First-principles data

formula	space group	system	method	result
Ba2SrPuO6	P21/c, #14	-	r2SCAN+U	calculated least direct gap 1.43 eV; calculated band gap with spin-orbit coupling 1.31 eV
DyZrSn	P4/nmm	-	DFT (r2SCAN)	density 7.88 g/cm³; energy above competing phases -12 meV/atom; states at Fermi level 0.65 per eV per atom
HfZr2Se3Te3	P3m1	at 4.5 GPa	DFT (PBEsol)	calculated band gap 0.0 eV
Ca2MgIn3	Fmmm, #69	-	DFT (r2SCAN)	states at the Fermi level 0.40 per eV per atom
Ba2YGeS5	Cmc21	-	r2SCAN+rVV10	bulk modulus 46 GPa
Tb7MnBr12	R-3, #148	-	r2SCAN+rVV10	electron density of states mass 7.7 m_e; effective density of conduction states at 300 K 5.4e+20 per cm³; distance to the next conduction band of its spin 0.09 eV; hole mass 2.4 m_e; hole density of states mass 6.4 m_e; effective density of valence states at 300 K 4e+20 per cm³
LaNi2Al5	Immm, #71	-	MACE-MPA-0 (machine-learned potential)	volume 17 Å³ per atom
Ba2LaRuO6	R-3, #148	uniaxial [1-100] strain of +1.6%	r2SCAN0	net magnetic moment 0.3 μB per atom